First-principles data

According to MACE-MPA-0 (machine-learned potential), TiSiO$_4$ (space group P6$_3$mc) has a cell volume (Z = 2) of 250.1 Å³.
According to r2SCAN, Fe15Al32 (space group P4/mmm) has a volume of the conventional unit cell of 608.2 Å³, a number of atoms in the cell of 47 and a volume per atom of 12.94 Å³.
According to r2SCAN, Ag$_4$Zn$_4$Al$_3$GaTe$_{12}$ (space group P1) has a cell volume V of 721.1 Å³ and a number of formula units Z of 1.
At the PBE level, D03 Cu$_3$Al shows a unit cell volume of 202.2 Å³ and a number of atoms in the cell of 16.
At the LDA level, Au (space group Fm-3m) shows a cell volume V of 66.19 Å³, a number of atoms in the cell of 4 and a volume per atom of 16.55 Å³.
According to WC, AuGaSe$_2$ (space group I$\bar{4}$2d) has a unit cell volume (16 atoms) of 391.6 Å³.
According to GFN1-xTB (tight binding), In$_4$AlP$_4$Sb (space group Imm2) has a volume of the unit cell of 528.8 Å³ and a number of atoms in the cell of 20.
At the PBEsol level, LiCu$_2$N$_2$ (space group I4/mmm) shows a cell volume of 92.64 Å³ and a number of formula units Z of 2.
According to PBEsol, BeO (space group I4/m) has a cell volume of 128.3 Å³ and a number of formula units Z of 8.
According to r2SCAN+rVV10, Cu$_2$ZnTcO$_6$ (space group P$\bar{1}$) has a unit cell volume (20 atoms) of 227.8 Å³.
According to N12, Hf2Sn (space group I4/mmm) has a conventional cell volume (Z = 2) of 126.3 Å³.
At the PET-OMAD-S (machine-learned potential) level, AuAgSe$_4$ (space group P2/c) shows a unit cell volume of 265.3 Å³, a number of atoms in the cell of 12 and a volume per atom of 22.11 Å³.
According to SCC-DFTB (tight binding), diamond (C) has a unit cell volume of 45.03 Å³ and a number of atoms in the cell of 8.
At the HISS level, BaAg2SnS4 (space group I222) shows a unit cell volume (Z = 2) of 404.1 Å³.
According to LDA, TiMoN$_2$ (space group P$\bar{3}$m1) has a unit cell volume (4 atoms) of 37.79 Å³.
According to TPSS, Mg$_2$ZrPbO$_6$ (space group R3) has a volume of the unit cell (hexagonal axes) of 359.0 Å³ and a number of atoms in the cell of 30.